At the HSE06 level, Au3ZnTa4Zr4 in I4mm, tetragonal shows a volume of the unit cell (24 atoms) of 455.9 Å³ and a volume per atom of 18.99 Å³.

According to MS2, HgCdS2 in P3m1, trigonal has a volume of the conventional unit cell of 103.1 Å³ and a number of formula units Z of 1.

According to PBE, zinc-blende CdS in F-43m has a unit cell volume (8 atoms) of 209.1 Å³.

According to r²SCAN+rVV10, Bi2Ba9S6 in P-31m, trigonal has a conventional cell volume (Z = 1) of 652.3 Å³.

According to r2SCAN, A15 Zr3Sn in Pm-3n has a unit cell volume of 179.0 Å³ and a number of formula units Z of 2.

At the PET-MAD-S 1.6 (machine-learned potential) level, PbAu2P2 in Cmcm, orthorhombic shows a cell volume V (20 atoms) of 423.1 Å³.

At the PBE+D3(BJ) level, NbAsBr in P3m1 shows a unit cell volume (Z = 1) of 63.32 Å³ and a volume per atom of 21.11 Å³.

At the revTPSS level, B2 AlRu shows a unit cell volume of 26.44 Å³ and a number of atoms in the cell of 2.

At the PET-OMAD-S (machine-learned potential) level, Hg5Se2Te3 in Cm, monoclinic shows a cell volume of 644.0 Å³ and a number of formula units Z of 2.

According to optB88-vdW, Ga5CuSe8 in F-43m, cubic has a unit-cell volume of 1280 Å³, a number of formula units Z of 4 and a volume per atom of 22.86 Å³.

At the PBE level, HfAl2BaO6 in R32, rhombohedral shows a unit-cell volume (hexagonal axes) of 335.0 Å³, a number of atoms in the cell of 30 and a volume per atom of 11.17 Å³.

At the MACE-MPA-0 (machine-learned potential) level, Al2Ga in I4/mmm, tetragonal shows a conventional cell volume (6 atoms) of 101.3 Å³ and a volume per atom of 16.89 Å³.